First-principles data

We ran r2SCAN on rhombohedral Sc2SnC (R-3m) and found that its EF-referenced center of mass of the occupied C 2p partial DOS is -2.20 eV.
When trigonal BaLaNi2P2 (P-3m1) is calculated with r2SCAN, the EF-referenced center of mass of the occupied Ni 3d partial DOS is -1.64 eV, the P 3p orbital occupancy per atom is 4.2 and the EF-referenced center of mass of the occupied P 3p partial DOS is -3.17 eV.
We ran r2SCAN on Bi5Cu4S10 (C2/m) and found that its EF-referenced center of mass of the occupied S 3p partial DOS is -3.15 eV.
When monoclinic Ce2Cr2Si2C (C2/m) is calculated with r2SCAN, the EF-referenced center of mass of the occupied Si 3p partial DOS is -2.61 eV, the C 2p orbital occupancy per atom is 3.1 and the EF-referenced center of mass of the occupied C 2p partial DOS is -3.04 eV.
We ran r2SCAN on filled skutterudite PrFe4As12 and found that its EF-referenced center of mass of the occupied As 4p partial DOS is -3.38 eV.
When hexagonal Ba5Ga5Sb (P-6m2) is calculated with r2SCAN, the EF-referenced center of mass of the occupied Sb 5s partial DOS is -9.04 eV, the Sb 5p orbital occupancy per atom is 4.8 and the EF-referenced center of mass of the occupied Sb 5p partial DOS is -2.32 eV.
When orthorhombic Nb4SiTe4 (Pbam) is calculated with r2SCAN+rVV10, the EF-referenced center of mass of the occupied Te 5p partial DOS is -2.65 eV.